Computed values

At the r2SCAN level, monoclinic LiSrGaN2 [P21/c] shows a conventional cell volume of 261.6 Å³ and a number of formula units Z of 4. According to r2SCAN+rVV10, monoclinic HfTe3 [P21/m] has a conventional cell volume (8 atoms) of 233.0 Å³.